According to a learned potential (on structures that it relaxed and DFT didn't), LiVMoO6 (Cm, monoclinic) (ion: Li, by: vacancy, directions: 1) has a ML-potential V_Li hopping barrier E_mig for the easiest percolating pathway of 0.32 eV.